P2BrCl7 (space group P21) by r2SCAN+D4 → volume of the conventional unit cell 560.8 Å³, number of formula units Z 2, volume per atom 28.04 Å³
LiFeZr2O6 (space group R3, rhombohedral) by MACE-MPA-0 (machine-learned potential) → cell volume V (hexagonal axes, Z = 3) 358.9 Å³, volume per atom 11.96 Å³
Mg2CdTe3 (space group Cc, monoclinic) by r²SCAN → cell volume V (24 atoms) 820.6 Å³
Y10PdAl3 (space group P63/mmc, hexagonal) by r²SCAN → cell volume 784.3 Å³, number of formula units Z 2
ScFeGe (space group P-62m, hexagonal) by PET-OMat-S (machine-learned potential) (remark: doubtful: it relaxed to a cell whose proportions differ from the given one's by over 8%) → cell volume 143.9 Å³, number of atoms in the cell 9
MgCd3S4 (space group R3m, rhombohedral) by PBEsol → unit cell volume (hexagonal axes) 579.8 Å³, number of formula units Z 3
CuMoO4 (copper(II) molybdate) (space group I41/a, tetragonal) by r²SCAN → unit-cell volume (24 atoms) 274.6 Å³
PdAs (space group Fm-3m) by PBEsol → unit cell volume 136.6 Å³, number of formula units Z 4, volume per atom 17.07 Å³
C11b Ti2Pd by EAM (force field) → unit cell volume 103.0 Å³, number of formula units Z 2, volume per atom 17.16 Å³
Pt2Se3 (space group R-3m, rhombohedral) by vdW-DF-cx → conventional cell volume (hexagonal axes) 292.8 Å³, number of formula units Z 3
Ta4W3Rh (space group Pmmm, orthorhombic) by r²SCAN → conventional cell volume (Z = 1) 132.6 Å³, volume per atom 16.57 Å³
Al2CS (space group I-42d) by PET-OMat-S+D3(BJ) (machine-learned potential) → unit cell volume (Z = 4) 241.3 Å³
Au5Si (space group Cm) by r²SCAN → unit cell volume 211.1 Å³, number of formula units Z 2
Zr2VCo2Cu (space group P1) by r²SCAN → unit cell volume 174.1 Å³, number of formula units Z 2, volume per atom 14.51 Å³
Pt4Sb (space group I4/m, tetragonal) by LDA → unit cell volume (Z = 2) 159.6 Å³
BeZn3Se4 (space group I-42m, tetragonal) by SCAN0 → unit cell volume 334.7 Å³, number of formula units Z 2, volume per atom 20.92 Å³
In3AlSb2As2 (space group C2) by MACE-MPA-0+D3(BJ) (machine-learned potential) → volume of the unit cell 478.0 Å³, number of formula units Z 2
AlGaP2 (space group P3m1, trigonal) by PBEsol → cell volume 81.18 Å³, number of formula units Z 1
cubic BAs (space group F-43m) by AM05 → cell volume (8 atoms) 108.9 Å³
V2CSi (space group R-3m) by PBE → volume of the unit cell (hexagonal axes, 12 atoms) 139.1 Å³
RuNiSi4 (space group P4/mmm) by PET-OMat-S (machine-learned potential) → cell volume (6 atoms) 85.73 Å³
CuGaP (space group Imm2, orthorhombic) by r2SCAN+rVV10 → cell volume V (Z = 16) 817.9 Å³
Cs2Na10Pt13Cu10 (space group C2/m) by r²SCAN → cell volume (70 atoms) 1341 Å³, volume per atom 19.16 Å³
Ba2PbSrO4 (space group Cmmm, orthorhombic) by r²SCAN → unit cell volume (16 atoms) 310.7 Å³
CrV2MoN4 (space group P-3m1) by r²SCAN → cell volume V 70.29 Å³, number of atoms in the cell 8
Rh3AgCu2Al2 (space group Pmmm, orthorhombic) by SevenNet-0 (machine-learned potential) → volume of the unit cell 110.1 Å³, number of formula units Z 1
In2Al3NP4 (space group R3m, rhombohedral) by PBEsol → volume of the unit cell (hexagonal axes) 605.6 Å³, number of formula units Z 3
NiAgRu2 (space group P4/mmm, tetragonal) by LDA → volume of the unit cell (Z = 1) 52.46 Å³
AlCu (space group P4/mmm, tetragonal) by r²SCAN → unit cell volume (2 atoms) 26.21 Å³
ordered Hg0.5Zn0.5Se0.75Te0.25 (space group P-4m2, tetragonal) by r²SCAN → conventional cell volume 218.1 Å³, number of atoms in the cell 8
Cs2KCd3P3 (space group P4/nmm, tetragonal) by r²SCAN → volume of the unit cell (18 atoms) 515.7 Å³
AgSbTeSe (space group I-4m2, tetragonal) by SevenNet-l3i5 (machine-learned potential) → volume of the conventional unit cell 422.7 Å³, number of formula units Z 4, volume per atom 26.42 Å³